DFT results

crystal & symmetry & theory & result \\
\hline
NbCrZrN$_{3}$ & Imm2 & MACE-MPA-0 (machine-learned potential) & unit cell volume 128.9 Å³; number of atoms in the cell 12 \\
MgPo & F$\bar{4}$3m & DFT (r2SCAN) & unit cell volume 295.8 Å³; number of formula units Z 4 \\